With r2SCAN+rVV10, we obtain for Sc2SiTe5 in P2/m a unit cell volume (Z = 10) of 2482 Å³.
Calculations on LaCuBiSb in P4/nmm with r2SCAN meta-GGA yield a unit cell volume of 208.5 Å³, a number of formula units Z of 2 and a volume per atom of 26.06 Å³.